DFT results

At the r2SCAN level, Rh3In3Sn in R-3m shows a distance between the nearest rhodium and indium atoms of 2.75 Å and a distance between the nearest rhodium and tin atoms of 2.75 Å.
According to r2SCAN, SnMoO4 in Cmmm has a distance between the nearest molybdenum and oxygen atoms of 2.02 Å and a distance between the nearest tin and oxygen atoms of 2.07 Å.
According to r2SCAN, ScPd5Zn2 in I4/mmm has a distance between the nearest palladium and zinc atoms of 2.59 Å, a shortest Pd–Pd distance of 2.83 Å and a distance between the nearest scandium and palladium atoms of 2.83 Å.
At the r2SCAN level, V2Ni8B in Immm shows a distance between the nearest nickel and boron atoms of 1.93 Å and a distance between the nearest vanadium and nickel atoms of 2.46 Å.
At the r2SCAN level, Ba2RhPtIn4 in Amm2 shows a distance between the nearest rhodium and indium atoms of 2.79 Å, a distance between the nearest platinum and indium atoms of 2.81 Å, a distance between the nearest barium and rhodium atoms of 3.06 Å and a distance between the nearest barium and platinum atoms of 3.16 Å.
According to r2SCAN, LiNpSeS in R3m has a distance between the nearest lithium and selenium atoms of 2.80 Å and a distance between the nearest neptunium and sulfur atoms of 2.81 Å.
According to r2SCAN+rVV10, SrPaCl6 in C2/m has a distance between the nearest protactinium and chlorine atoms of 2.64 Å and a distance between the nearest strontium and chlorine atoms of 2.87 Å.
At the r2SCAN level, Ti2PtAgAl2 in P-6m2 shows a distance between the nearest silver and aluminum atoms of 2.55 Å, a distance between the nearest platinum and aluminum atoms of 2.55 Å and a shortest Ti–Ti distance of 2.73 Å.
At the r2SCAN+rVV10 level, KLiNp2Br8 in P-1 shows a distance between the nearest lithium and bromine atoms of 2.69 Å, a distance between the nearest neptunium and bromine atoms of 2.84 Å and a distance between the nearest potassium and bromine atoms of 3.14 Å.
According to r2SCAN, La3Cr2N6 in I4/mmm has a distance between the nearest chromium and nitrogen atoms of 1.84 Å and a distance between the nearest lanthanum and nitrogen atoms of 2.53 Å.
According to r2SCAN, Sc5Rh in C2/m has a distance between the nearest scandium and rhodium atoms of 2.67 Å and a shortest Sc–Sc distance of 3.10 Å.
At the r2SCAN level, VWMoCr in F-43m shows a distance between the nearest vanadium and molybdenum atoms of 2.64 Å, a distance between the nearest tungsten and chromium atoms of 2.64 Å and a distance between the nearest tungsten and molybdenum atoms of 2.64 Å.
At the r2SCAN level, Ti5Si in P-62m shows a shortest Ti–Ti distance of 2.67 Å and a distance between the nearest titanium and silicon atoms of 2.73 Å.
According to r2SCAN+rVV10, Ba6Si2HBr3 in C2/m has a distance between the nearest barium and silicon atoms of 3.20 Å, a distance between the nearest barium and hydrogen atoms of 3.23 Å and a distance between the nearest barium and bromine atoms of 3.47 Å.
At the r2SCAN+rVV10 level, BaCuNpSe3 in P2_1/m shows a distance between the nearest copper and selenium atoms of 2.46 Å, a distance between the nearest neptunium and selenium atoms of 2.88 Å and a distance between the nearest barium and selenium atoms of 3.24 Å.
According to r2SCAN+rVV10, AgMo6Se6 in C2/m has a distance between the nearest molybdenum and selenium atoms of 2.59 Å and a distance between the nearest silver and selenium atoms of 2.73 Å.
At the r2SCAN level, Ag2US3 in C2/m shows a distance between the nearest silver and sulfur atoms of 2.39 Å and a distance between the nearest uranium and sulfur atoms of 2.65 Å.
At the r2SCAN level, K2Mg(SO4)2·2H2O in P-1 shows a distance between the nearest hydrogen and oxygen atoms of 0.98 Å, a distance between the nearest sulfur and oxygen atoms of 1.45 Å, a distance between the nearest magnesium and oxygen atoms of 2.03 Å and a distance between the nearest potassium and oxygen atoms of 2.74 Å.
According to r2SCAN, LaPd2PtSi in P4mm has a distance between the nearest platinum and silicon atoms of 2.34 Å, a distance between the nearest palladium and silicon atoms of 2.39 Å and a distance between the nearest lanthanum and platinum atoms of 3.05 Å.
According to r2SCAN, AgPb(CO3)2 in C2/c has a distance between the nearest carbon and oxygen atoms of 1.28 Å, a distance between the nearest silver and oxygen atoms of 2.20 Å and a distance between the nearest lead and oxygen atoms of 2.43 Å.
At the r2SCAN+rVV10 level, Y6SiP2Te3 in C2/m shows a distance between the nearest yttrium and phosphorus atoms of 2.80 Å, a distance between the nearest yttrium and silicon atoms of 2.83 Å and a distance between the nearest yttrium and tellurium atoms of 3.11 Å.
According to r2SCAN+rVV10, RbAmCl6 in C2/m has a distance between the nearest americium and chlorine atoms of 2.52 Å and a distance between the nearest rubidium and chlorine atoms of 3.53 Å.
According to r2SCAN+U, RbHg2UI6 in R-3 has a distance between the nearest uranium and iodine atoms of 2.93 Å, a distance between the nearest rubidium and iodine atoms of 3.73 Å and a distance between the nearest rubidium and mercury atoms of 3.82 Å.
According to r2SCAN, Sc6PdAu5 in Cmmm has a distance between the nearest scandium and gold atoms of 2.82 Å and a distance between the nearest scandium and palladium atoms of 2.90 Å.